Simulation summary

Calculations on cubic ZnCo₂Mn (Fm3̄m, No. 225) with PBEsol yield a lowest optical phonon frequency at Γ (imaginary shown as negative) of 228.3 cm^-1.
With PET-OMAD-S (machine-learned potential), we obtain for tetragonal ordered Mg₀.₇₅Zn₀.₂₅Pt (I4/mmm, No. 139) a lowest optical phonon frequency at Γ (imaginary shown as negative) of 78.15 cm^-1.
With r2SCAN, we obtain for trigonal WInAlO₆ (P312, No. 149) (biaxial ε∥ = -2%, (101̄0) plane) a lowest optical phonon frequency at Γ (imaginary shown as negative) of 106.5 cm^-1, a mean high-frequency relative permittivity of 5.207 and a n_avg (long-wavelength limit, mean over directions) of 2.282.
With PBEsol, we obtain for cubic CoMn₂Ge (F4̄3m, No. 216) (biaxial ε∥ = -3%, (001) plane) (remark: doubtful: the cell isn't fully relaxed) a lowest optical phonon frequency at Γ (imaginary shown as negative) of 184.9 cm^-1.
With HSE06, we obtain for Ba2SnPbO6 (C2/m) (-2% uniaxial strain along [100]) a lowest optical phonon frequency at Γ (imaginary shown as negative) of 32.98 cm^-1.
With PET-OMAD-S (machine-learned potential), we obtain for HgMg3S4 (P-4m2) a lowest optical phonon frequency at Γ (imaginary shown as negative) of 36.34 cm^-1, a lattice thermal conductivity at 300 K, averaged over x, y and z of 3.371 W/(m·K), a κph(300 K) perpendicular to the c axis of 4.469 W/(m·K), a c-axis lattice thermal conductivity at 300 K of 1.176 W/(m·K) and a direction-averaged lattice contribution to the thermal conductivity at 300 K with every element isotopically pure of 3.444 W/(m·K).
With r2SCAN+D3(BJ), we obtain for S (Cmme) (at 2 GPa) a lowest optical phonon frequency at Γ (imaginary shown as negative) of 87.55 cm^-1.
With SevenNet-l3i5 (machine-learned potential), we obtain for SrPtZn4 (P-6m2) a lowest optical phonon frequency at Γ (imaginary shown as negative) of 64.75 cm^-1.